Task: estimate the MACE-MPA-0+D3(BJ) (machine-learned potential) result for Sc2Al2GeO8 [C2/m] (remark: doubtful: the cell and its end members may not have kept one structure).
Answer: mixing energy relative to Al₄GeO₈ and Sc₄GeO₈ in the C2/m structure 53.38 meV atom⁻¹